DFT results

DFT-r2SCAN predicts that magnesium yttrium nitride (MgY3N) (R-3c) has a volume of the unit cell (hexagonal axes, 30 atoms) of 695.7 Å³ and a volume per atom of 23.19 Å³. WC predicts that barium strontium hafnium oxide (BaSrHf2O6) (Fm-3m) has a conventional cell volume (40 atoms) of 563.1 Å³.